formula & theory & minimum atom–atom distance between film and substrate [Å] & interface dipole barrier [eV] \\
\hline
fcc Ag(110) on β-YSF(10$\bar{1}$0), lattice match 2 & r2SCAN+rVV10 & 2.60 & 0.446 \\